Calculated properties

crystal  space group  functional  result
C1 O2 Zr6  P-31m, No. 162  DFT (PBEsol)  volume of the conventional unit cell (9 atoms) 142.1 Å³
aluminum monosulfide  Pnnm, No. 58  DFT (PBEsol)  volume of the conventional unit cell (Z = 4) 181.0 Å³; volume per atom 22.62 Å³
Ag1 S4 Sn1 Te1  Imma, No. 74  DFT (r2SCAN)  volume of the conventional unit cell 673.1 Å³; number of formula units Z 4
Ni-Co-Cu-Al compound Ni2Co3Cu3Al8  Amm2, No. 38  EAM (force field)  volume of the conventional unit cell 427.3 Å³; number of formula units Z 2; volume per atom 13.35 Å³
Br1 Ge2 La2  I41/amd, No. 141  DFT (r2SCAN)  volume of the conventional unit cell 582.6 Å³; number of formula units Z 4
CuScTe2  I-42d  r2SCAN+rVV10  volume of the conventional unit cell (16 atoms) 479.0 Å³
BaPb2N2  P-3m1  PET-OMAD-S (machine-learned potential)  volume of the conventional unit cell 112.2 Å³; number of formula units Z 1; volume per atom 22.44 Å³
Ag1 F1 Sr1 Te1  P4/nmm, No. 129  r2SCAN+rVV10  volume of the conventional unit cell (Z = 2) 178.2 Å³; volume per atom 22.27 Å³